compound; symmetry; system; theory; result
U2Pu3O10; C2/m; -; r²SCAN+U; "number of electrons in occupied 6d states per U atom 1.4; occupied U 6d band centre relative to the VBM -5.26 eV; number of electrons in occupied 5f states per U atom 2.6; occupied U 5f band centre relative to the VBM -1.59 eV; number of electrons in occupied 6d states per Pu atom 1.3; occupied Pu 6d band centre relative to the VBM -5.13 eV"
Ag₂CdSiTe₂Se₂; Fmm2; CB electrons; HSE06 + spin-orbit coupling; "thermopower at 600 K for a doping level of 1e+18 cm⁻³ -330 uV/K; thermopower at 600 K for a doping level of 1e+19 cm⁻³ -154 uV/K; thermopower at 600 K for a doping level of 1e+20 cm⁻³ -74 uV/K"